Computed values

We ran r2SCAN's bands fitted to HSE06's (with spin-orbit coupling) on cubic ZnCo2Se4 (Fd-3m, No. 227) (temperature: 600, bands: hse06, carriers: electrons, doping: 19) and found that its HSE06+SOC band gap of the bands used is 0.89 eV. We ran r2SCAN's bands fitted to HSE06's (with spin-orbit coupling) on tetragonal CuBe2GaS4 (I-42m, No. 121) and found that its HSE06+SOC band gap of the bands used is 3.40 eV. When rhombohedral Sb2Te2S (R-3m, No. 166) is calculated with r2SCAN's bands fitted to HSE06's (with spin-orbit coupling), the HSE06+SOC band gap of the bands used is 0.21 eV.